Computed values

LDA gives BaCu2S2 in I4/mmm a unit cell volume of 179.0 Å³ and a number of formula units Z of 2.
PET-OMAD-S (machine-learned potential) gives Zr4InAlN2 in P-6m2 a unit cell volume of 132.4 Å³, a number of atoms in the cell of 8 and a volume per atom of 16.55 Å³.